First-principles data

Sn3Pt4La2Sb (P-4m2) by r2SCAN => DOS(E_F) (with SOC) 0.52 per eV per atom
BiInRb2BrCl5 (P1) by HSE06 => calculated density 3.362 g/cm3, mean NN distance 2.889 angstrom, unit-cell parameter a 8.086 angstrom, unit cell dimension b 7.890 angstrom, cell length c 8.131 angstrom, average Cl nearest-neighbor distance 2.720 angstrom
CeLaSe2F2 (P4mm) by HSE06 => calculated lowest direct bandgap 1.88 eV
Sr2CuAu3Sb4 (P-4m2) by r²SCAN+rVV10 => calculated density 8.85 g/cm3